Simulation summary

BaZrTeO6 (P-31c, No. 163) (T = 600 K) was studied in r²SCAN, where its median free path (heat carriers) equals 7.8 nm, its median speed (heat carriers) equals 2.5 km/s and its median lifetime (heat carriers) equals 3.6 ps.

Hole carriers in Ba2Y2O5 (C2/m, No. 12) was studied in HSE06 + SOC, where its Seebeck coefficient at 600 K (doping 1e+18 per cm³) equals 697 μV/K, its Seebeck coefficient at 600 K (doping 1e+19 per cm³) equals 499 μV/K, its Seebeck coefficient at 600 K (doping 1e+20 per cm³) equals 303 μV/K and its Seebeck coefficient at 600 K (doping 1e+21 per cm³) equals 126 μV/K.

Fr2Ti2O5 (C2/m, No. 12) (T = 300 K) was studied in r2SCAN+U, where its lattice thermal conductivity equals 2.6 W/(m K), its isotopically pure lattice thermal conductivity equals 2.7 W/(m K), its lattice thermal conductivity in 100 nm grains equals 2.1 W/(m K), its lattice thermal diffusivity equals 1.5 mm²/s, its isochoric heat capacity equals 1.77 MJ/(m³ K) and its heat capacity weighted anharmonic linewidth percent of frequency equals 2.7.

rock-salt HoSe (Fm-3m) was studied in r²SCAN, where its mean interband ε2 from 800 to 2500 nm equals 2.3.

Within r2SCAN+rVV10 with HSE06 band edges, a missing Cu atom (VCu) in AgCu2NbSe4 (P-42m, No. 111) (in the growth environment that most promotes this defect) is found to have a formation energy with Fermi level in mid gap of 0.30 eV.

ZrNF (R-3m, No. 166) was studied in r²SCAN, where its strongest infrared line equals 536 cm-1, its strongest infrared line's intensity equals 1813 km/mol, its total infrared intensity equals 3286 km/mol and its highest polar longitudinal frequency equals 742 cm-1.

Within PBEsol, Cd2Zn2Se3Te (C2) is found to have a lowest optical phonon at the zone centre (negative if imaginary) of 46.36 cm⁻¹.

Within r²SCAN, TaMo (Cmmm, No. 65) is found to have a volume of 16.7 Å³ per atom.

Hole carriers in DyRh3C (Pm-3m, No. 221) was studied in r2SCAN + SOC (remark: The undoped crystal's own electrons and holes change the coefficient by 10 μV/K or more up to 10²⁰ per cm³ at 300 K, up to 10²⁰ at 600 K and up to 10²¹ at 900 K, and the second set's often at heavier doping and lower temperature too. Those values, of which some even have their sign reversed, hang on the overlap, and on giving electrons and holes the same relaxation time. r2SCAN can close a real gap. In the DFT code and without spin-orbit coupling, HSE06 gives these bands no gap), where its Seebeck coefficient at 300 K (doping 1e+18 per cm³) equals -10 μV/K, its Seebeck coefficient at 300 K (doping 1e+19 per cm³) equals -10 μV/K, its Seebeck coefficient at 300 K (doping 1e+20 per cm³) equals -9 μV/K and its Seebeck coefficient at 300 K (doping 1e+21 per cm³) equals 17 μV/K.

Measurements on Cu3Al (phase not stated) find a formation enthalpy of -0.182 eV/atom (298 K). L12 Cu3Al (Pm-3m) was studied in r²SCAN, where its energy of formation equals -0.19 eV per atom.

Within r2SCAN+rVV10, CsAuAl2Br8 (R-3, No. 148) is found to have a field gradient Vzz (Cs) of 0.08 ×10²¹ V/m², a field gradient's asymmetry (Cs) of 0.00, a quadrupole coupling size (Cs) of 0.0066 MHz, a highest NQR line (Cs) of 0.0014 MHz, a field gradient Vzz (Al) of -0.05 ×10²¹ V/m² and a field gradient's asymmetry (Al) of 0.00.

Within PBE0, the vacancy–N complex (VO–NO) in hexagonal La2O3 (remark: N_O–v_O(+6) has rearranged away from the named sites; N_O–v_O(+6) may not be converged; a level of N_O–v_O may be missing) is found to have a transition level above valence band (+6/+4) of 1.91 eV.